First-principles data

Crystal; Space group; Case; Theory; ⟨d_NN⟩ [Å]
In3AlO6; Cmc21, orthorhombic; on the lattice of Lu3AlO6; HSE06; 1.977